First-principles data

Q: What does HSE06 give for Li2PbGeS4 (space group I-42m)?
A: The unit cell volume (Z = 2) is 333.3 Å³.

Task: estimate the r²SCAN result for the lanthanum iridium tin germanide LaIr₂SnGe (space group P4/nmm).
Answer: unit cell volume (Z = 2) 200.7 Å³